Computed values

Within hybrid DFT (HSE06), MgCd<sub>2</sub>Se<sub>2</sub>Te [No. 8] is found to have a unit-cell volume of 364.4 Å³, a number of atoms in the cell of 12 and a volume per atom of 30.36 Å³.

the Hf-Ag-Cu compound Hf<sub>4</sub>AgCu [No. 123] was studied in DFT (r2SCAN), where its unit-cell volume equals 117.0 Å³ and its number of atoms in the cell equals 6.

the barium aluminum oxide Ba<sub>3</sub>AlO<sub>5</sub> [No. 62] was studied in DFT (r2SCAN), where its unit-cell volume (Z = 4) equals 618.8 Å³.

SnBi2P2I2 [R3m] was studied in DFT-LDA, where its unit-cell volume (hexagonal axes) equals 590.8 Å³ and its number of atoms in the cell equals 21.

the titanium tantalum niobium carbide Ti<sub>2</sub>TaNbC<sub>4</sub> [No. 47] was studied in r²SCAN+SOC, where its unit-cell volume equals 85.52 Å³, its number of formula units Z equals 1 and its volume per atom equals 10.69 Å³.

Within DFT (PBEsol), Sc2B2O4SeS [Cm] is found to have a unit-cell volume (Z = 2) of 323.2 Å³.

As<sub>2</sub>O<sub>5</sub> (arsenic pentoxide) [No. 19] was studied in MS2, where its unit-cell volume equals 338.2 Å³ and its number of formula units Z equals 4.

Within DFT (r2SCAN), 4H-silver is found to have a unit-cell volume (4 atoms) of 69.35 Å³.

the magnesium tin selenide MgSnSe [No. 8] was studied in r²SCAN+rVV10, where its unit-cell volume (156 atoms) equals 4512 Å³.

Within SevenNet-0 (machine-learned potential), A15 V<sub>3</sub>Co is found to have a unit-cell volume of 100.2 Å³, a number of atoms in the cell of 8 and a volume per atom of 12.53 Å³.

the Hf-Nb-Au compound HfNb<sub>5</sub>Au<sub>2</sub> [No. 115] was studied in DFT (PBEsol), where its unit-cell volume (Z = 1) equals 141.7 Å³.

Sr<sub>2</sub>MnTeO<sub>6</sub> [No. 87] was studied in r²SCAN+U, where its unit-cell volume (Z = 2) equals 260.2 Å³.

Hf3N4 [I4/mmm] was studied in DFT (r2SCAN), where its unit-cell volume (14 atoms) equals 176.8 Å³.

Within DFT (PBE), the Y-Fe-Au-Cd compound Y<sub>3</sub>FeAu<sub>4</sub>Cd [No. 148] is found to have a unit-cell volume (hexagonal axes) of 1173 Å³ and a number of formula units Z of 6.

Within DFT (r2SCAN), Ho4OsZn3 [P4/mmm] is found to have a unit-cell volume (Z = 1) of 169.9 Å³ and a volume per atom of 21.24 Å³.

the strontium tin selenide Sr<sub>2</sub>SnSe<sub>5</sub> [No. 18] was studied in PBE+D3, where its unit-cell volume equals 1692 Å³ and its number of atoms in the cell equals 64.

Within PET-OMat-S (machine-learned potential), the Sc-Co-Ni compound Sc<sub>3</sub>CoNi<sub>2</sub> [No. 123] is found to have a unit-cell volume of 93.93 Å³ and a number of formula units Z of 1.

SiGe<sub>5</sub>N<sub>8</sub> [No. 166] was studied in PET-OMat-S+D3(BJ) (machine-learned potential), where its unit-cell volume (hexagonal axes) equals 407.4 Å³, its number of formula units Z equals 3 and its volume per atom equals 9.699 Å³.

Within DFT (r2SCAN), Fe3Ir3Ga2 [P4/nmm] is found to have a unit-cell volume (16 atoms) of 211.5 Å³ and a volume per atom of 13.22 Å³.

CdSnSiO<sub>5</sub> [No. 15] was studied in DFT (r2SCAN), where its unit-cell volume (32 atoms) equals 390.4 Å³.

Zr<sub>3</sub>AlC<sub>2</sub> MAX phase was studied in r²SCAN+rVV10, where its unit-cell volume equals 190.9 Å³ and its number of formula units Z equals 2.

Within PET-MAD-S 1.6 (machine-learned potential), the beryllium cadmium telluride BeCd<sub>5</sub>Te<sub>6</sub> [No. 156] is found to have a unit-cell volume of 396.8 Å³ and a number of formula units Z of 1.

Pd3Au7 [P3] was studied in DFT (r2SCAN), where its unit-cell volume (Z = 7) equals 1172 Å³.

Ba8Si3GeO16 [Pm] was studied in DFT (r2SCAN), where its unit-cell volume (28 atoms) equals 454.2 Å³ and its volume per atom equals 16.22 Å³.

the calcium cadmium oxide Ca<sub>3</sub>CdO<sub>4</sub> [No. 164] was studied in r²SCAN+rVV10, where its unit-cell volume (24 atoms) equals 322.3 Å³.

La4As3P [Pm-3m] was studied in PET-OMAD-S (machine-learned potential), where its unit-cell volume equals 228.0 Å³, its number of formula units Z equals 1 and its volume per atom equals 28.50 Å³.

Within DFT (PBEsol), CdS (cadmium sulfide) [No. 36] is found to have a unit-cell volume (8 atoms) of 198.9 Å³.

the Ti-Ga compound Ti<sub>2</sub>Ga<sub>5</sub> [No. 127] was studied in PET-OMat-S (machine-learned potential), where its unit-cell volume (Z = 2) equals 236.1 Å³.

Within MACE-MPA-0 (machine-learned potential), Ba<sub>2</sub>IrCuS<sub>4</sub>O<sub>2</sub> [No. 12] is found to have a unit-cell volume (20 atoms) of 410.1 Å³.

Ti4C2N [Cmmm] was studied in DFT (r2SCAN), where its unit-cell volume (14 atoms) equals 157.2 Å³.

the barium zirconium tin oxide Ba<sub>3</sub>ZrSnO<sub>6</sub> [No. 167] was studied in DFT (r2SCAN), where its unit-cell volume (hexagonal axes) equals 1172 Å³ and its number of atoms in the cell equals 66.

alpha-silver antimony sulfide [No. 15] was studied in DFT (r2SCAN), where its unit-cell volume equals 777.0 Å³ and its number of formula units Z equals 8.